First-principles data

Calculations on a Cd dopant on a Pd site (Cd$_\text{Pd}$) (12-fold site) in LaPd$_8$Cu$_4$ (C2/m, no. 12) (1 out of 16) with r²SCAN yield a substitution energy E$_{sub}$ of -0.4 eV.
With GGA-PBEsol, we obtain for a W dopant on a Ta site (W$_\text{Ta}$) (12-fold site) in Ta$_3$B$_2$ (P4/mbm, no. 127) (1 out of 18) a substitution energy E$_{sub}$ of -0.1 eV.